With PET-OMAD-S (machine-learned potential), we obtain for ScNi2In (space group Fm-3m, #225) (remark: without LO-TO splitting) a highest zone-center phonon frequency of 246 cm-1. Calculations on Rh3TiTe6 (space group C2/m, #12) with r2SCAN+rVV10 yield a volume of 23.6 Å³/atom.